{"formula": "scandium vanadate", "sg": "Cmcm", "case": "oxygen self-interstitial, at the chemical potential limit most favorable to the defect", "xc": "r2SCAN with HSE06 band edges", "energy of formation for net charge +3 with the electron chemical potential at the VBM [eV]": 1.19, "energy of formation for net charge +2 with the electron chemical potential at the VBM [eV]": 0.77, "energy of formation for net charge +1 with the electron chemical potential at the VBM [eV]": 0.96, "energy of formation for net charge 0 with the electron chemical potential at the VBM [eV]": 2.77, "energy of formation for net charge -1 with the electron chemical potential at the VBM [eV]": 5.88, "energy of formation for net charge -2 with the electron chemical potential at the VBM [eV]": 8.62}
{"formula": "CaY₂S₄", "sg": "Pnma", "case": "yttrium vacancy defect, Wyckoff 4c, x = 0.39, y = 0.25, z = 0.92, in the chemical potential limit that most favors the defect", "xc": "r2SCAN with HSE06 band edges", "remark": "further charges may be stable", "energy of formation for net charge +3 with the electron chemical potential at the VBM [eV]": 1.68, "energy of formation for net charge +2 with the electron chemical potential at the VBM [eV]": 1.84, "energy of formation for net charge +1 with the electron chemical potential at the VBM [eV]": 2.17, "energy of formation for net charge -1 with the electron chemical potential at the VBM [eV]": 4.09, "energy of formation for net charge -2 with the electron chemical potential at the VBM [eV]": 5.07, "energy of formation for net charge -3 with the electron chemical potential at the VBM [eV]": 6.28}
{"formula": "FeSbSe", "sg": "P2₁/c", "case": "sulfur on the selenium site, at the chemical potential limit most favorable to the defect", "xc": "r2SCAN with HSE06 band edges", "energy of formation for net charge 0 with the electron chemical potential at the VBM [eV]": 0.03}
{"formula": "AgCd₂AlTe₄", "sg": "I4̄2m", "case": "cadmium vacancy defect, at the chemical potential limit most favorable to the defect", "xc": "r2SCAN+rVV10 with HSE06 band edges", "remark": "further charges may be stable", "energy of formation for net charge +3 with the electron chemical potential at the VBM [eV]": 2.43, "energy of formation for net charge +2 with the electron chemical potential at the VBM [eV]": 2.22, "energy of formation for net charge +1 with the electron chemical potential at the VBM [eV]": 2.06, "energy of formation for net charge 0 with the electron chemical potential at the VBM [eV]": 1.88, "energy of formation for net charge -1 with the electron chemical potential at the VBM [eV]": 2.09, "energy of formation for net charge -2 with the electron chemical potential at the VBM [eV]": 2.49}
{"formula": "Sr₂YSbO₆", "sg": "P2₁/c", "case": "strontium vacancy defect, at the chemical potential limit most favorable to the defect", "xc": "r2SCAN with HSE06 band edges", "energy of formation for net charge +4 with the electron chemical potential at the VBM [eV]": 2.87, "energy of formation for net charge +2 with the electron chemical potential at the VBM [eV]": 3.15, "energy of formation for net charge +1 with the electron chemical potential at the VBM [eV]": 3.14, "energy of formation for net charge -1 with the electron chemical potential at the VBM [eV]": 5.00, "energy of formation for net charge -2 with the electron chemical potential at the VBM [eV]": 6.48}
{"formula": "ordered InAs₀.₇₅P₀.₂₅", "sg": "Pmm2", "case": "thulium on the indium site, 1b (0 0.5 0.02), allowed μ_i giving the lowest defect E_form", "xc": "r2SCAN+rVV10 with HSE06 band edges", "energy of formation for net charge 0 with the electron chemical potential at the VBM [eV]": 1.74}
{"formula": "ZnGa₄As₄S", "sg": "R3m", "case": "fluorine on the sulfur site, at the chemical potential limit most favorable to the defect", "xc": "r2SCAN with HSE06 band edges", "remark": "further charges may be stable", "energy of formation for net charge +1 with the electron chemical potential at the VBM [eV]": 0.55, "energy of formation for net charge 0 with the electron chemical potential at the VBM [eV]": 1.82, "energy of formation for net charge -1 with the electron chemical potential at the VBM [eV]": 2.05}
{"formula": "SrAl₂Se₄", "sg": "Cccm", "case": "fluorine on the selenium site, Wyckoff position 8l (0.24, 0.92, 0), growth limit with the lowest defect formation energy", "xc": "r2SCAN+rVV10 with HSE06 band edges", "energy of formation for net charge +1 with the electron chemical potential at the VBM [eV]": -0.55, "energy of formation for net charge 0 with the electron chemical potential at the VBM [eV]": 2.08, "energy of formation for net charge -1 with the electron chemical potential at the VBM [eV]": 4.79}